MgCdSi₂P₄ (space group I4̄, No. 82) by r²SCAN => average LO phonon energy 48 meV
half-Heusler MgPtSb by r²SCAN => N(E_F) with SOC 0.37 per eV per atom
Pd₂AuTe₆ (space group P3̄1m, No. 162), (0001) biaxial strain, ε = +2.4% by r²SCAN => mean atomic volume 25.9 Å³ per atom
cubic Zr₂C, spin-orbit: if heavy by r²SCAN => phonon-limited resistivity at 300 K along the most conductive direction (r2SCAN, with any spin-orbit correction) 20.63 uOhm cm, resistivity along the most resistive direction divided by that along the least resistive (r²SCAN, any spin-orbit correction included) 1.00, phonon-limited electrical resistivity at 77 K from the Ziman formula 2.12 uOhm cm, d ln ρ_e-ph/dT at T = 300 K (r2SCAN, SOC-corrected where applicable) 0.420 % per K, Drude momentum relaxation time of electrons at 300 K in r2SCAN, with any spin-orbit coupling correction included 27.1 fs, plasma frequency (r2SCAN, with any SOC correction) 2.96 eV
Ca₂SiO₄ (space group C2/c, No. 15) by r2SCAN shifted to the HSE06 gap => static index of refraction (electronic only) 1.70, optical permittivity ε_opt 2.90, n(589 nm) 1.72, birefringence in the long-wavelength limit 0.018, Δn at 589 nm 0.019, Abbe no. 57 [expt.: Ca2SiO4 (larnite, P21/c): size of the birefringence = 0.023 (at 589 nm); Ca2SiO4 (β (larnite), P21/c): refractive index = 1.715 (at 589 nm)]
ScHfZnIn (space group P4mm, No. 99) by HISS => calculated band gap E_g 0.00 eV
AgGaSeTe (space group Cc, No. 9), pressurized to 3 GPa by r²SCAN => lowest optical-branch frequency at the BZ center (negative for an imaginary mode) 18.51 cm⁻¹
MgCd2S3 (space group P3m1), +3.6% biaxial strain in the (0001) plane by PBEsol => lowest optical-branch frequency at the BZ center (negative for an imaginary mode) 39.82 cm⁻¹, lattice thermal conductivity (κ_xx + κ_yy + κ_zz)/3 at 300 K 10.13 W/mK, κ_ph(300 K) perpendicular to the c axis 11.60 W/mK, c-axis κ_lat at 300 K 7.204 W/mK, orientation-averaged phonon thermal conductivity at 300 K for isotopically pure material 10.44 W/mK
RhZn2Ge (space group P63/mmc) by r²SCAN => enthalpy of formation -0.32 eV/atom
Sc₆Zn₅Si (space group Cmmm, No. 65), neutral scandium-on-zinc antisite defect (ScZn) (site 2 of 3), supercell size: 36 atoms, reference: pure elements by HSE06 (remark: doubtful: it includes the strain energy of another functional's geometry) => E_f 1.69 eV
SrCu₃S₃ (space group R3̄, No. 148) by r²SCAN => volume-normalized absorption cross section of a small nanosphere in water (400–700 nm) 2.8 μm²/μm³, volume-normalized absorption cross section of a small nanosphere in water (700–1350 nm) 16 μm²/μm³
NiIr (space group P-6m2) by r²SCAN => N(E_F) with SOC 1.22 per eV per atom, spin-orbit-corrected cohesive energy E_coh 5.44 eV/atom